crystal & symmetry & functional & result \\
\hline
pyrochlore La$_2$Hf$_2$O$_7$ & - & revPBE & unit cell volume (Z = 8) 1293 Å³ \\
NdY$_2$O$_3$Br$_3$ & No. 129 & r2SCAN meta-GGA & unit cell volume 388.1 Å³; number of atoms in the cell 18 \\